Ge2TeSe (R-3m), electrons by r²SCAN+SOC (remark: The undoped crystal's own electrons and holes change the coefficient by 10 μV/K or more up to 10¹⁸ per cm³ at 300 K, up to 10¹⁹ at 600 K and up to 10²⁰ at 900 K, and the second set's often at heavier doping and lower temperature too. Those values, of which some even have their sign reversed, hang on the gap, and on giving electrons and holes the same relaxation time. r2SCAN usually makes a gap too narrow. HSE06 gives these bands a gap of 0.44 eV) => absolute Seebeck coefficient S(T = 600 K) at doping level N = 1e+18 cm⁻³ 21 μV K⁻¹, absolute Seebeck coefficient S(T = 600 K) at doping level N = 1e+19 cm⁻³ -347 μV K⁻¹, absolute Seebeck coefficient S(T = 600 K) at doping level N = 1e+20 cm⁻³ -279 μV K⁻¹, absolute Seebeck coefficient S(T = 600 K) at doping level N = 1e+21 cm⁻³ -158 μV K⁻¹
tetragonal strontium magnesium tungstate, Li_Sr center by r²SCAN with HSE06 band edges => N_unpaired (q = +2) 1, N_unpaired (q = +1) 0.00, N_unpaired (q = 0) 1, N_unpaired (q = -1) 0.00
IrCo₅ (Cmmm) by r2SCAN meta-GGA => bare plasma frequency ωpl 6.34 eV, root-mean-square Fermi velocity 4.79 ×10⁵ m/s, λ × ρ0 6.78 ×10⁻¹⁶ Ω m², smallest principal plasma frequency 6.06 eV, maximum Drude plasma frequency 6.51 eV, product of resistivity and electron mean free path along the most favourable axis 6.30 ×10⁻¹⁶ Ω m²
trilithium niobate (Li₃NbO₄) (Pmn2₁) by r2SCAN meta-GGA => conduction-band effective mass 6.40 mₑ